Calculated properties

crystal, space group, functional, result
cubic PbMoO₃, No. 227, r2SCAN+U, unit cell volume (80 atoms) 1146 Å³; volume per atom 14.33 Å³
tetragonal Si₂GeC, No. 115, GFN1-xTB (tight binding), unit cell volume 65.22 Å³; number of atoms in the cell 4
orthorhombic Ga₂AlIn₄P₇, No. 44, hybrid DFT (HSE06), unit cell volume 652.2 Å³; number of formula units Z 2; volume per atom 23.29 Å³
La2PtSiO6, P4/mmm, SevenNet-0 (machine-learned potential), unit cell volume 125.9 Å³; number of formula units Z 1; volume per atom 12.59 Å³
orthorhombic MgVSiO₄, No. 74, DFT (r2SCAN), unit cell volume (Z = 4) 270.2 Å³
Pt5Ga3, Cmmm, DFT (r2SCAN), unit cell volume (Z = 2) 238.1 Å³
Pb2ScNbO6, C2/m, DFT (r2SCAN), unit cell volume (20 atoms) 267.9 Å³
TiTa2W5, Pm, DFT-PBEsol, unit cell volume 128.3 Å³; number of formula units Z 1
monoclinic TiP₂, No. 12, DFT (r2SCAN), unit cell volume (12 atoms) 185.6 Å³
Zr6CSn, R-3, r2SCAN+SOC, "unit cell volume (hexagonal axes, 24 atoms) 504.5 Å³"
Sc6Ag2Ga3Sn, I4mm, MACE-MPA-0 (machine-learned potential), unit cell volume (24 atoms) 479.7 Å³
cubic Cr₂SiTe₄, No. 227, DFT (r2SCAN), unit cell volume (56 atoms) 1530 Å³; volume per atom 27.32 Å³
δ-Al₃Ni₂, -, EAM (force field), unit cell volume (5 atoms) 78.66 Å³; volume per atom 15.73 Å³
rhombohedral CaZnSeTe, No. 160, vdW-DF-cx, unit cell volume (hexagonal axes) 377.8 Å³; number of atoms in the cell 12
orthorhombic InGaN₂, No. 33, r2SCAN+rVV10, unit cell volume 211.4 Å³; number of formula units Z 4; volume per atom 13.21 Å³
GaBNP, P3m1, vdW-DF-cx, unit cell volume (4 atoms) 48.03 Å³